r2SCAN with HSE06 band edges run on RbTmO2 in R-3m, V_{Rb} defect, defect formation energy minimized over growth conditions (remark: further charges may be stable) finished: ΔEf(q = 0) with the Fermi energy at the VBM = 1.27 eV, ΔEf(q = -1) with the Fermi energy at the VBM = 2.14 eV
r2SCAN with HSE06 band edges run on pyrite-type RuS2 in Pa-3, V_{Ru} defect, defect formation energy minimized over growth conditions finished: ΔEf(q = -2) with the Fermi energy at the VBM = 4.20 eV
r2SCAN with HSE06 band edges run on Ba2Y(CO3)2F3 in Pbcn, K_{Ba} defect, defect formation energy minimized over growth conditions (remark: further charges may be stable) finished: ΔEf(q = 0) with the Fermi energy at the VBM = 0.97 eV, ΔEf(q = -1) with the Fermi energy at the VBM = 2.59 eV
r2SCAN+rVV10 with HSE06 band edges run on Bi3B5O12 in Pnma, V_{B} defect, 8d (0.13, 0.6, 0.23), at the defect's most favourable chemical potentials finished: ΔEf(q = +1) with the Fermi energy at the VBM = 2.56 eV, ΔEf(q = 0) with the Fermi energy at the VBM = 3.49 eV, ΔEf(q = -1) with the Fermi energy at the VBM = 4.70 eV, ΔEf(q = -2) with the Fermi energy at the VBM = 6.29 eV, ΔEf(q = -3) with the Fermi energy at the VBM = 7.67 eV